Task: estimate the r2SCAN result for V2WCr2 (R-3m).
Answer: volume of the unit cell (hexagonal axes, Z = 3) 194.5 Å³

Task: estimate the WC result for Na3LuBr6 (R3).
Answer: unit cell volume (hexagonal axes) 909.1 Å³ and number of atoms in the cell 30

Task: estimate the HSE06 result for Ba3Sr (Fm-3m).
Answer: volume of the unit cell 1036 Å³, number of atoms in the cell 16 and volume per atom 64.73 Å³

Q: What does PBEsol give for SrSe2 (C2/c)?
A: The unit cell volume is 335.6 Å³ and the number of atoms in the cell is 12.

Q: What does PBEsol+U give for Cs5AgO2Te (P4/mmm)?
A: The unit cell volume (Z = 1) is 340.3 Å³.

Task: estimate the HSE06 result for Ti5Ga3 (Cmmm).
Answer: unit cell volume 253.6 Å³ and number of atoms in the cell 16

Task: estimate the rVV10+SOC result for YTiPt (P-62m).
Answer: cell volume 189.1 Å³, number of atoms in the cell 9 and volume per atom 21.02 Å³

Q: What does r2SCAN give for Fe3RuGa2 (P1)?
A: The conventional cell volume (12 atoms) is 156.1 Å³ and the volume per atom is 13.01 Å³.

Task: estimate the CHGNet 0.3.0 (machine-learned potential) result for Hf3Si2 (P4/mbm).
Answer: unit cell volume (Z = 2) 180.9 Å³ and volume per atom 18.09 Å³

Task: estimate the MACE-MPA-0 (machine-learned potential) result for Si2CO6 (C222).
Answer: unit cell volume (18 atoms) 212.9 Å³ and volume per atom 11.83 Å³

Task: estimate the LDA result for lithium aluminum disulfide (P3m1).
Answer: volume of the unit cell 66.51 Å³ and number of formula units Z 1

Q: What does PBEsol give for SbAlNAs (P3m1)?
A: The cell volume V is 80.54 Å³ and the number of atoms in the cell is 4.